Calculated properties

- Ti2TaRe in I4/mmm, no. 139: BEEF-vdW formation energy -0.20 eV per atom
- Th3IrBe2Al3 in P-62m: r²SCAN formation energy -0.49 eV per atom
- TaHfCN in P4/mmm, no. 123: PBEsol formation energy -1.23 eV per atom
- Cu3Si5P8 in P-4, no. 81: r²SCAN formation energy -0.23 eV per atom